Simulation summary

## CaGd2O4 [Pnma], at 300 K
DFT (r2SCAN) results
frequency below which heat is carried in 100 nm grains (50%): 78 cm-1
frequency below which heat is carried in 100 nm grains (90%): 230 cm-1